Simulation summary

LaMn₆GaGe₅ (space group Cm)
functional: r²SCAN
volume: 16 Å³ per atom

TaWMoC₂ (space group R3m)
functional: r²SCAN
remark: without LO-TO splitting
highest zone-center phonon frequency: 646 cm⁻¹

LaRuSi2 (space group Cmcm)
functional: r²SCAN
volume: 19 Å³ per atom

HfVNbN3 (space group I4mm)
functional: r²SCAN
remark: not the ground state; doubtful
density: 9.564 g/cm³
mean distance to the nearest neighbour: 2.109 Å
lattice constant a: 3.080 Å
lattice constant c: 13.33 Å
mean distance from the V site to its 6 nearest neighbours: 2.206 Å

BaTi2SnO6 (space group R3m)
functional: r²SCAN
formation energy: -2.9 eV per atom

Cs₂K₄Fe₂O₅ (space group C2/m)
functional: PBE
density: 3.58 g/cm³
energy above competing phases: -14 meV/atom
cohesive energy: 3.58 eV/atom

PbHgOCl₂ (space group Pmma)
functional: HSE06
net magnetic moment: 0.0 μB per atom

barium hydride iodide (space group P4/nmm)
functional: HSE06
calculated least direct gap: 3.56 eV

NaTaN₂ (space group R3̄m)
functional: HSE06@PBE
calculated band gap: 2.4 eV

γ-titanium aluminide (space group P4/mmm), at 20 GPa
functional: MACE-MPA-0 (machine-learned potential)
lowest optical phonon at the zone centre (negative if imaginary): 288.4 cm⁻¹

B-V2O5 (space group C2/c)
functional: r2SCAN+U
density: 4.23 g/cm³
observed: V2O5 (orthorhombic, Pmmn): density = 3.35 g/cm³ (theoretical density)

ordered Sc₂Hf₀.₅Zr₀.₅O₅ (space group Pm), neutral O vacancy (next to 2 Sc and 1 Zr), 32-atom cell, from the pure elements
functional: PBE
remark: doubtful: it includes the strain energy of another functional's geometry
formation energy: 6.6 eV

TiPtAl₂ (space group P3m1)
functional: r²SCAN
remark: without LO-TO splitting
highest zone-center phonon frequency: 349 cm⁻¹

Lu₃H (space group R3m)
functional: PBE
volume: 23 Å³ per atom

La₂Pt₃Si (space group P1̄)
functional: r²SCAN
density: 11.46 g/cm³
energy above competing phases: 34 meV/atom
cohesive energy: 6.14 eV/atom
states at Fermi level: 0.48 per eV per atom

1T-hafnium disulfide (space group P3̄m1), nanosheet, 2 layers
functional: r²SCAN
surface electron affinity: 5.2 eV

K₂In₃ (space group I4/mmm)
functional: r2SCAN+rVV10
net magnetic moment: 0.0 μB per atom

Ba₂Sb₂O₅ (space group P2₁/c)
functional: r2SCAN+rVV10
density: 6.29 g/cm³
energy above competing phases: 28 meV/atom
cohesive energy: 4.99 eV/atom

manganese oxyhydroxide (space group Cm)
functional: r2SCAN+U
largest atomic moment: 3.31 μB
magnetisation: 0.00 T
lead of parallel spins over the best other order: -31 meV per magnetic atom

Hg3AsSe4I (space group P63mc)
functional: r2SCAN+rVV10
density-of-states mass of the electrons: 0.41 mₑ
electron mass in the lightest direction: 0.19 mₑ
electron mass in the heaviest direction: 0.61 mₑ
electrons' distance to the next band at their edge: 0.69 eV
density-of-states mass of the holes: 5.65 mₑ
hole mass in the lightest direction: 0.70 mₑ

NbSe₂Cl₂ (space group C2/m)
functional: r²SCAN
net magnetic moment: 0.0 μB per atom

BNH2 (space group R3m)
functional: at 0 K, r2SCAN+rVV10
largest clamped Pockels coefficient r: 2.70 pm/V
largest clamped n³r: 16.6 pm/V
clamped n³r over the permittivity along the field in the best direction: 4.57 pm/V

Th(PO₂F₂)(PO₄) (space group P2₁/c)
functional: r2SCAN+rVV10
shear modulus: 26 GPa
Young's modulus: 63 GPa

rock-salt yttrium monosulfide (space group Fm3̄m), -1% uniaxial strain along [110]
functional: PBEsol
resistivity at 300 K: 19 μΩ cm